Simulation summary

Ti3Cu4Ga4 [Immm]; r2SCAN; crystal density 7.06 g/cm^3; ΔE vs. competing phases 65 meV/atom; cohesive energy of the solid 4.01 eV per atom; DOS(E_F) 0.35 per eV per atom
Ba2Ag5Zn5 [Amm2]; r²SCAN+rVV10; crystal density 7.51 g/cm^3; ΔE vs. competing phases 4 meV/atom; cohesive energy of the solid 2.61 eV per atom; DOS(E_F) 0.50 per eV per atom
AgIn3As2Te2 [P-4m2]; r²SCAN+rVV10; crystal density 5.80 g/cm^3; ΔE vs. competing phases 10 meV/atom; cohesive energy of the solid 3.11 eV per atom; DOS(E_F) 0.00 per eV per atom
TiCu3P2 [P21/c]; r²SCAN+rVV10; crystal density 6.07 g/cm^3; ΔE vs. competing phases 38 meV/atom; cohesive energy of the solid 4.54 eV per atom; DOS(E_F) 0.22 per eV per atom
corundum-type In2O3; r2SCAN; crystal density 7.23 g/cm^3; ΔE vs. competing phases 21 meV/atom; cohesive energy of the solid 4.49 eV per atom; vs experiment: density 7.311 g/cm³ (hexagonal); In2O3 (cubic, Ia-3): cohesive energy 2152 kJ/mol, or 4.461 eV per atom (atomization energy at 0 K)
BaMn2O(PO4)2 [C2]; r²SCAN+U; crystal density 4.03 g/cm^3; ΔE vs. competing phases 31 meV/atom
NiCo4Ga3 [P4/mmm]; PBEsol; crystal density 9.315 g/cm^3; mean nearest-neighbour (NN) spacing 2.430 Å; unit-cell parameter a 2.849 Å; c 11.06 Å; avg. NN distance at the Ni site (8 neighbors) 2.400 Å
Ru2PtSn6 [P-3m1]; r2SCAN; crystal density 9.43 g/cm^3; ΔE vs. competing phases 66 meV/atom; cohesive energy of the solid 4.40 eV per atom; DOS(E_F) 0.49 per eV per atom
Tl2MgSnSe4 [I-42m]; r²SCAN+rVV10; crystal density 6.54 g/cm^3; ΔE vs. competing phases -6 meV/atom; cohesive energy of the solid 3.33 eV per atom
NaAgGa2O4 [P21]; r2SCAN; crystal density 5.19 g/cm^3; ΔE vs. competing phases 43 meV/atom; cohesive energy of the solid 4.32 eV per atom
Zn2Sc2O5 [Pnnm]; r2SCAN; crystal density 4.87 g/cm^3; ΔE vs. competing phases 65 meV/atom; cohesive energy of the solid 5.61 eV per atom
boron sillenite (Bi12BO20); r²SCAN+rVV10; crystal density 9.54 g/cm^3; ΔE vs. competing phases 36 meV/atom; cohesive energy of the solid 4.25 eV per atom; DOS(E_F) 0.29 per eV per atom